ClF15Mn24O32Si8 [#1] by r²SCAN+U => conventional cell volume 976.0 Å³, number of formula units Z 1
SrInGaO4 [Pmn21] by r²SCAN => cell volume 338.5 Å³, number of atoms in the cell 28
AgAs3Sn2 [#9] by r²SCAN+rVV10 => unit cell volume (Z = 4) 656.6 Å³
SSeZr [#156] by PBE+D3(BJ) => unit cell volume (3 atoms) 68.84 Å³, volume per atom 22.95 Å³
CdMg4O5 [#87] by MACE-MPA-0 (machine-learned potential) => unit cell volume 210.5 Å³, number of atoms in the cell 20
AlN [Fm-3m] by SevenNet-0 (machine-learned potential) => unit cell volume (Z = 4) 67.11 Å³
AgIn [#164] by PET-OMAD-S (machine-learned potential) => unit cell volume (4 atoms) 81.75 Å³
CsI3V [#194] by PBE => cell volume (Z = 2) 408.5 Å³